Calculated properties

We ran r²SCAN on NaReO₄ (space group I4₁/a, No. 88) (T = 300 K) and found that its Λ_median of heat-carrying phonons is 3.7 nm and its median speed of heat-carrying phonons is 1.5 km s⁻¹. We ran r²SCAN on Nb₃Au (space group P4/mmm, No. 123) and found that its DOS at EF with SOC is 0.82 per eV per atom. We ran r²SCAN on Ca7Ni4Sn13 (space group P4/m) and found that its NN Ni–Sn separation is 2.52 Å, its nearest-neighbour Sn–Sn distance is 2.87 Å and its NN Ca–Sn separation is 3.18 Å. We ran r²SCAN on SrLaMgRuO6 (space group Pc) and found that its root-mean-square displacement of Sr along one axis at 0 K is 0.040 Å, its root-mean-square displacement of La along one axis at 0 K is 0.035 Å, its root-mean-square displacement of Mg along one axis at 0 K is 0.047 Å, its root-mean-square displacement of Ru along one axis at 0 K is 0.029 Å and its root-mean-square displacement of O along one axis at 0 K is 0.058 Å. We ran r2SCAN+U+rVV10 on NaYCoCl₆ (space group P3̄1c, No. 163) and found that its valence-band separation Ev1 − Ev2 within the VBM spin channel is 0.00 eV. We ran GGA-PBEsol on the YWN₃(010) surface (space group Pmc2₁, No. 26) (5.9 Å thin film) and found that its surface electron affinity (EA) is 3.90 eV. When H in an interstitial position in K₂AgSbS₄ (space group Pnn2, No. 34) (optimal growth conditions for forming the defect) is calculated with r2SCAN+rVV10 with HSE06 band edges (remark: further charges may be stable), the E_f(q = +1, EF = E_VBM) is 0.54 eV and the E_f(q = -1, EF = E_VBM) is 2.34 eV. We ran r²SCAN on ScPtSi₃ (space group Cmmm, No. 65) and found that its ΔEf is -0.67 eV/atom. When Hf₄FeCu₃ (space group Pmmm, No. 47) is calculated with r²SCAN, the ΔEf is -0.12 eV/atom. We ran r²SCAN on Sc2InIrO8 (space group Cmmm) (at 300 K) and found that its lattice contribution to the thermal conductivity along a within one grain of size 100 nm is 7.2 W/(m·K), its intragranular κ_lat along the b axis (grain size 100 nm) is 4.9 W/(m·K) and its κL ∥ c (within one 100 nm grain) is 6.7 W/(m·K). When K₂CoF₂Br₂ (space group C2/m, No. 12) is calculated with optB88-vdW (remark: doubtful: the run may have ended in a false, metastable or unconverged electronic or spin state), the maximum local spin moment is 2.542 μ_B. We ran r2SCAN+rVV10 on YAlSe₃ (space group Pm, No. 6) and found that its volume is 27.7 Å^3/atom. When Rb₂KInBr₆ (space group P2₁/c, No. 14) is calculated with r2SCAN+rVV10, the NN In–Br separation is 2.68 Å, the NN K–Br separation is 3.13 Å and the NN Rb–Br separation is 3.40 Å. When substitutional Ge on the Al, Ga or In site at the In₀.₅Al₀.₅As/In₀.₅Ga₀.₅As(001) heterointerface (1.44 x 10^14 cm^-2) is calculated with HSE, the interface segregation energy with respect to a bulk-like site in In₀.₅Ga₀.₅As is 0.01 eV, the interface segregation energy with respect to a bulk-like site in In₀.₅Al₀.₅As is -0.08 eV and the solute energy within In₀.₅Al₀.₅As referenced to that within In₀.₅Ga₀.₅As is 0.08 eV. When KPdNb₇O₁₉ (space group Pc, No. 7) is calculated with r²SCAN, the bulk elastic modulus is 144 GPa. When SrMgVF₆ (space group P3̄1c, No. 163) (T = 300 K) is calculated with r2SCAN+U, the phonon thermal conductivity (κph) is 4.1 W/(m·K), the lattice thermal conductivity κ_pure of isotopically pure material is 4.1 W/(m·K), the κ_lat (grain size 100 nm) is 3.1 W/(m·K), the lattice thermal diffusivity (D_lat) is 1.7 mm²/s, the isochoric heat capacity Cv is 2.47 MJ/(m³ K) and the specific-heat-weighted anharmonic phonon linewidth in percent of frequency is 2.4. When CrTeS (space group F4̄3m, No. 216) (T = 300 K) is calculated with r²SCAN, the Λ_median of heat-carrying phonons is 17 nm, the median speed of heat-carrying phonons is 1.4 km s⁻¹ and the median phonon scattering time for heat-carrying modes is 11 ps. When TbDyAg₂O₄ (space group P3̄m1, No. 164) is calculated with HSE (remark: 4f levels left out), the theoretical band gap is 3.78 eV. We ran r²SCAN on SrO₂ (space group C2/c, No. 15) and found that its electron Fröhlich parameter αe is 4.41, its electron polaron binding energy Ep is 225 meV and its average LO phonon energy is 47 meV. We ran r²SCAN on Pt₈AlSnGe₆ (space group Pm, No. 6) and found that its volume is 16.7 Å^3/atom. When Y₃PtAu₂In₃ (space group P6̄2m, No. 189) is calculated with r²SCAN, the Vzz at the Y nucleus is -2.25 ×10²¹ V/m², the electric field gradient asymmetry η at the yttrium nucleus is 0.43, the Vzz at the In nucleus is -3.21 ×10²¹ V/m², the electric field gradient asymmetry η at the indium nucleus is 0.35, the magnitude of the In quadrupole coupling constant is 59.9 MHz and the highest-frequency In NQR line is 9.89 MHz. When Ba₂In₂Bi₅ (space group P4/mmm, No. 123) is calculated with r2SCAN+rVV10, the ΔEf is -0.51 eV/atom. We ran r²SCAN on CuPS₃ (space group C2/m, No. 12) and found that its electronic contribution to the dielectric constant is 6.42, its ionic dielectric constant ε_ion is 1.89, its optical index n is 2.53, its birefringence is 0.340, its sub-bandgap reflectance is 0.188 and its electronic polarizability is 16.5 Å³ per formula unit. When AlPt (space group P4/mmm, No. 123) is calculated with PET-OMat-S (machine-learned potential), the volume is 14.8 Å^3/atom.